First-principles data

At the r2SCAN level, Hf2Zr3 (C2/c) shows a V_zz(Hf) of 8.32 ×10²¹ V/m², a η of the EFG at Hf of 0.05, a Hf NQCC (absolute value) of 678 MHz and a max. NQR freq. (Hf) of 145 MHz.

At the HSE06 level, TiSe (titanium(II) selenide) (P21/m) shows a calculated electronic band gap of 0.0 eV.

At the HSE06 level, BaSrPb2Se4 (P2/m) shows a formation energy per atom of -1.4 eV per atom.

According to r2SCAN+rVV10, LiGa4AlTe8 (P-42m) has a formation energy per atom of -0.5 eV per atom.

According to r2SCAN+rVV10, TlTbP2Se6 (P21) (temp. 300 K) has a phonon frequency below which 50% of the heat is carried for a grain size of 100 nm of 24 cm^-1 and a phonon frequency below which 90% of the heat is carried for a grain size of 100 nm of 67 cm^-1.

At the r2SCAN level, HfNiSi2 (Immm) shows an interband part of Im ε(ω) at a photon energy of 3 eV of 15 and an interband part of Im ε(ω) at a photon energy of 5 eV of 13.

According to r2SCAN, Er(OH)3 (erbium trihydroxide) (P63/m) has an average volume of erbium atoms by Bader partitioning of 11.9 Å^3, an average volume of oxygen atoms by Bader partitioning of 12.7 Å^3 and an average volume of hydrogen atoms by Bader partitioning of 2.7 Å^3.

At the r2SCAN with HSE06 band edges level, a N atom occupying an O lattice site in Ca4Ta2O9 (P21/c) (at (0.48, 0.21, 0.22) on a 4e lattice site) (remark: further charges may be stable) shows an emission FWHM at 300 K for electron capture in charge state 0 of 0.73 eV.